First-principles data

CuP3 in No. 122 by HSEsol => conventional cell volume 268.5 Å³, number of atoms in the cell 16
O8Si2SnZr in No. 71 by DFT-PBEsol => volume of the conventional unit cell (Z = 2) 243.2 Å³
Ag3Fr3Sb2 in No. 166 by DFT-PBEsol => unit cell volume (hexagonal axes, 24 atoms) 888.2 Å³
paraelectric hexagonal yttrium manganite in No. 194 by DFT (r2SCAN) => unit cell volume (10 atoms) 124.2 Å³
GeRu3Si2Zr3 in No. 189 by DFT (r2SCAN) => unit cell volume (9 atoms) 145.3 Å³
Rb2UNp2Te6 in C2/m by r2SCAN+rVV10 => unit cell volume 902.9 Å³, number of atoms in the cell 22, volume per atom 41.04 Å³
BaCdOS in No. 62 by DFT (r2SCAN) => unit cell volume 391.0 Å³, number of atoms in the cell 16
CsCl-type cesium bromide in No. 221 by AM05 => cell volume V 81.68 Å³, number of formula units Z 1, volume per atom 40.84 Å³
TiW4 in No. 166 by EAM (force field) => cell volume V (hexagonal axes, 15 atoms) 243.8 Å³
B6N5P in No. 8 by DFT (r2SCAN) => unit cell volume (24 atoms) 163.6 Å³
ScCo2Cd in C2/m by DFT-PBEsol => cell volume 113.5 Å³, number of atoms in the cell 8, volume per atom 14.19 Å³
AlGa2O6Sc in No. 15 by DFT (r2SCAN) => unit-cell volume 429.6 Å³, number of atoms in the cell 40
zinc nitride fluoride in No. 33 by r2SCAN+rVV10 => cell volume V 208.6 Å³, number of formula units Z 4
2H-tin disulfide in No. 164 by r2SCAN+rVV10 => cell volume V 69.10 Å³, number of formula units Z 1
La3NiO6 in No. 10 by DFT (r2SCAN) => cell volume V 148.6 Å³, number of formula units Z 1, volume per atom 14.86 Å³
GaPtY in No. 189 by DFT (r2SCAN) => conventional cell volume (Z = 3) 175.9 Å³